First-principles data

Rb₂CmF₆ [P6̄2m] / r2SCAN / total magnetization: 6 μB per formula unit / μ_0M_s: 0.47 T